{"compound": "rhombohedral AlTi2N", "space_group": "R3m", "method": "r²SCAN", "λ": 0.27, "relative contribution of the three lowest phonon branches to λ [%]": 27, "T_c [K]": 0.00, "T_c (anisotropic) [K]": 0.00, "γ (with electron-phonon mass enhancement) [mJ/(K² mol of formula units)]": 5.2, "total density of states at E_F (spin up + spin down) [per eV per atom]": 0.43, "observed": "AlTi2N (MAX phase, P63/mmc): Sommerfeld coefficient = 5.92 mJ/(mol K²) (low-temperature heat capacity)"}
{"compound": "BaSr6Ca6", "space_group": "P6/mmm", "method": "r²SCAN", "convex hull distance ΔE_hull [meV atom⁻¹]": 67, "crystal binding energy relative to isolated atoms [eV atom⁻¹]": 1.89, "electronic density of states at the Fermi level N(E_F) [per eV per atom]": 1.27, "unrenormalised electronic heat capacity coefficient [mJ/(mol K²)]": 38.9, "mass density [g/cc]": 2.16}
{"compound": "B2 CoTi", "space_group": "Pm-3m", "system": "sheared by +4.5% between the [001] and [110] axes", "method": "PBEsol+DMFT", "electronic specific-heat coefficient γ [mJ/(mol K²)]": 10.700}
{"compound": "rhombohedral Al7Ag2Zr3", "space_group": "R-3m", "method": "r²SCAN", "convex hull distance ΔE_hull [meV atom⁻¹]": 81, "crystal binding energy relative to isolated atoms [eV atom⁻¹]": 4.39, "electronic density of states at the Fermi level N(E_F) [per eV per atom]": 0.32, "unrenormalised electronic heat capacity coefficient [mJ/(mol K²)]": 9.0, "mass density [g/cc]": 5.39}
{"compound": "tetragonal ZnNi15Mn4", "space_group": "P4/mmm", "method": "r²SCAN", "convex hull distance ΔE_hull [meV atom⁻¹]": 5, "crystal binding energy relative to isolated atoms [eV atom⁻¹]": 4.39, "electronic density of states at the Fermi level N(E_F) [per eV per atom]": 0.51, "unrenormalised electronic heat capacity coefficient [mJ/(mol K²)]": 24.0, "mass density [g/cc]": 8.69}
{"compound": "triclinic TiMnCa4O8", "space_group": "P-1", "method": "a learned potential, quasi-harmonic to first order, at constant pressure, on a structure that the potential relaxed and DFT didn't", "C_p at 300 K (MLIP) [J/(mol K)]": 280}
{"compound": "CaMgIn2", "space_group": "Fm-3m", "method": "r²SCAN", "lattice vibrational entropy at 50 K [J/(mol K)]": 30.0, "lattice vibrational entropy at 100 K [J/(mol K)]": 72.4, "lattice vibrational entropy at 200 K [J/(mol K)]": 132.0, "lattice vibrational entropy at 298 K [J/(mol K)]": 169.6, "lattice vibrational entropy at 600 K [J/(mol K)]": 238.0, "lattice vibrational entropy at 1000 K [J/(mol K)]": 288.8}
{"compound": "rhombohedral Sn4Ni2Pd(0001) surface", "space_group": "R-3m", "system": "8.9 Å thick", "method": "PBEsol+DMFT", "electronic specific-heat coefficient γ [mJ/(mol K²)]": 10.465}
{"compound": "cubic NiCo7", "space_group": "Fm-3m", "method": "PBEsol+DMFT", "electronic specific-heat coefficient γ [mJ/(mol K²)]": 109.36}
{"compound": "orthorhombic NbScAs", "space_group": "Pnma", "method": "r²SCAN", "convex hull distance ΔE_hull [meV atom⁻¹]": 60, "crystal binding energy relative to isolated atoms [eV atom⁻¹]": 5.45, "electronic density of states at the Fermi level N(E_F) [per eV per atom]": 0.41, "unrenormalised electronic heat capacity coefficient [mJ/(mol K²)]": 2.94, "mass density [g/cc]": 6.43}
{"compound": "WC-type VN", "space_group": "P-6m2", "method": "PBEsol+DMFT at 600 K, paramagnetic", "mass enhancement m*/m from DFT+DMFT": 1.23, "electronic specific heat coefficient γ per formula unit from dynamical mean-field theory [mJ/(mol K²)]": 0.5, "instantaneous local moment (DFT+DMFT) [Bohr magnetons]": 1.66, "DMFT persistent local moment [Bohr magnetons]": 0.00, "DMFT bandgap E_g in the PM phase [eV]": 0.0, "observed": "VN (B1, Fm-3m): Sommerfeld coefficient = 8.6 mJ/(mol K²) (low-temperature specific heat); VN (NaCl type, Fm-3m): band gap = 0 eV (a metal, no gap)"}
{"compound": "orthorhombic In4AuEu", "space_group": "Cmcm", "method": "r²SCAN", "convex hull distance ΔE_hull [meV atom⁻¹]": 0.0, "crystal binding energy relative to isolated atoms [eV atom⁻¹]": 3.02, "electronic density of states at the Fermi level N(E_F) [per eV per atom]": 0.33, "unrenormalised electronic heat capacity coefficient [mJ/(mol K²)]": 4.68, "mass density [g/cc]": 8.98, "formation energy with SOC [eV atom⁻¹]": -0.495}